Sc3Ni2Ag in P4/mmm, +1.2% biaxial strain in the (100) plane; OFR2; density of states within about 0.2 eV of the Fermi energy: 0.729 states/eV per atom
Sb(01-12)/PtTe2 monolayer junction; r2SCAN+rVV10; rigid work of separation: 0.398 J/m2; interface distance d: 3.32 angstrom; work function Φ of the contact: 4.26 eV; shift of the vacuum level caused by the 2D overlayer: 0.175 eV
Li2UAt6 in P-31m; r2SCAN+rVV10; in-plane (ab) electron effective mass: 7.5 m0; electron effective mass me* along the c direction: 16 m0
Ti3Pb2O8 in C2/m, point defect H_i; r2SCAN+rVV10 with HSE06 band edges; (-1/+1) transition level above the valence band: 2.33 eV; (-1/+1) transition level below the conduction band: 0.49 eV